VMoNiIr [Pmmm] by r²SCAN => unit-cell volume (4 atoms) 52.92 Å³
ilmenite MgO₃Ti by HSE06+D3 => unit-cell volume (hexagonal axes, Z = 6) 297.3 Å³
lutetium iridium boride Lu₂IrB₂ [#127] by r²SCAN => cell volume 141.8 Å³, number of atoms in the cell 10
ClCs₂ORb [#127] by HSE06 => unit cell volume (Z = 2) 356.9 Å³